r²SCAN+rVV10 predicts that Mg₂Te₃ (space group C2/c, no. 15) has an E above hull of 84 meV atom⁻¹, an E_coh per atom of 2.99 eV atom⁻¹, a volumetric mass density of 4.96 g/cm³ and a heat of formation with spin-orbit effects included of -0.749 eV atom⁻¹.